DFT results

crystal, symmetry, case, theory, result
brucite MgH₂O₂, -, applied [112̄0]–[11̄00] shear of +2.4%, r2SCAN+D3(BJ), mean distance to the nearest neighbour 1.184 Å; shortest distance from H to its first shell of neighbours 0.963 Å; longest distance from H to its first shell of neighbours 0.963 Å
PdTcCl₆, "P3̄1c, trigonal", -, r2SCAN+rVV10, net magnetic moment 0.00 μB/atom
CaZn(SCN)₄, "I4̄, tetragonal", -, r²SCAN, electronic permittivity by r2SCAN 3.13
A15 Ta₃Sb, -, -, PW91, density of states within about 0.2 eV of the Fermi level 0.346 states/eV per atom